{"compound": "GaAs:Zn ([Zn] = 10^17 cm⁻³, growth temperature 800 °C, anion share 0)", "method": "VASP (PBEsol with hybrid band edges)", "common logarithm of the number of holes per cubic centimeter": 17.00, "acceptor ionization energy [eV]": 0.0223, "log10 of the compensating charge concentration in cm⁻³": 12.74, "log₁₀ of the solubility C_sol in cm⁻³": 19.18, "supersaturation Δμ [eV]": -0.892}